DFT results

Co7PdNi2 (space group P3m1, No. 156) by r²SCAN -> unit cell volume (10 atoms) 111.9 Å³
CeIr3B (space group Pm-3m, No. 221) by r²SCAN -> unit cell volume (Z = 1) 76.57 Å³, volume per atom 15.31 Å³
titanium mononitride by MACE-MPA-0 (machine-learned potential) -> unit cell volume 76.22 Å³, number of formula units Z 4, volume per atom 9.527 Å³
magnesium chromate(VI) (space group P2_1/c, No. 14) by r²SCAN -> unit cell volume 575.9 Å³, number of atoms in the cell 24
tin tetrafluoride (space group I4/mmm, No. 139) by revPBE+D3 -> unit cell volume 143.6 Å³, number of atoms in the cell 10
LiBe2BO4 (space group Pc, No. 7) by PBE -> unit cell volume 114.6 Å³, number of formula units Z 2, volume per atom 7.160 Å³
Mg4Bi2O (space group I4/mmm, No. 139) by MACE-MPA-0 (machine-learned potential) -> unit cell volume 284.2 Å³, number of atoms in the cell 14, volume per atom 20.30 Å³
BeCN2 (space group I-4m2) by r²SCANh -> unit cell volume (8 atoms) 75.28 Å³, volume per atom 9.410 Å³